crystal, symmetry, method, remark, result
CsYGeS4, No. 19, r²SCAN+rVV10, -, net magnetic moment 0.00 μB per formula unit
Rb2NiFeSe4, No. 70, r²SCAN+rVV10, -, total spin moment 2.0 μB per formula unit
α-cristobalite SiO2, No. 92, r2SCAN, -, magnetic moment per formula unit 0.00 μB
LaZnGa2AlP4O, No. 156, PBEsol, -, net moment 0.00 μB/formula unit
ThMgPb, No. 139, r2SCAN, -, total spin moment 0.00 μB per formula unit
orthoferrite EuFeO3, Pnma, r²SCAN+U, -, net magnetic moment 0.00 μB per formula unit
La8Sn2Ge, No. 12, r2SCAN, -, total magnetic moment per formula unit 1.05 μB
IrIn3, Cmcm, r2SCAN, -, magnetic moment 0.00 μB/formula unit
TaFeGe, No. 62, r2SCAN, -, total spin moment per formula unit 0.00 μB
FeSiO3, No. 15, r²SCAN+U, -, net magnetic moment per formula unit 0.00 μB
LiCrC, No. 216, PBE, -, net magnetic moment per formula unit 1.9 μB
KCrO2, No. 122, r2SCAN, -, total magnetic moment 3.0 μB/formula unit
Cs2Mo3O9(TeO3), P63, r2SCAN, -, total magnetic moment 0.00 μB/formula unit
LuCoC2, No. 38, r²SCAN+D4, -, total spin moment per formula unit 0.00 μB
Sr3NiO4, No. 221, LC-ωPBE, not the ground state, magnetic moment 2.0 μB/formula unit
CdAlAsSe, No. 160, LDA, -, magnetic moment per formula unit 0.00 μB
NaUO3, No. 221, TM, another spin order may be lower, total spin moment 1.0 μB/formula unit
InTi4N5, No. 87, r2SCAN, -, net magnetic moment per formula unit 0.00 μB
HfZrTc2, Fm-3m, r2SCAN, -, net moment 0.00 μB/formula unit
IrRhCo2Al4, No. 123, PBEsol, -, net moment per formula unit 0.30 μB
Ag2HgSiS4, No. 121, r2SCAN, -, total magnetic moment 0.00 μB/formula unit
Eu4PdCuZn2, No. 187, BEEF-vdW, another spin order may be lower, magnetic moment per formula unit 30.31 μB
CsHg2I5, No. 150, r²SCAN+rVV10, -, magnetic moment per formula unit 0.00 μB
Ca6CdMnO8, P4/mmm, r²SCAN+U, -, net moment 0.00 μB/formula unit
Li4TaO5, No. 87, r2SCAN, -, net moment per formula unit 1.0 μB
Sr2EuTeO6, No. 14, r2SCAN, -, total magnetic moment 7.0 μB/formula unit
Ni21B6Ge2, No. 225, PBE, -, total magnetic moment 0.3 μB per formula unit
LaGaTe2, No. 166, r2SCAN, -, magnetic moment per formula unit 0.00 μB
Y4ON3, No. 123, r2SCAN, -, net magnetic moment 0.00 μB/formula unit
Pt5TlAs, No. 123, r2SCAN, -, total magnetic moment per formula unit 0.00 μB
TiMn2In, No. 123, rSCAN, doubtful; another spin order may be lower, magnetic moment per formula unit 3.58 μB
Pt3Ni5, R3m, r2SCAN, another spin order may be lower, magnetic moment 4.92 μB/formula unit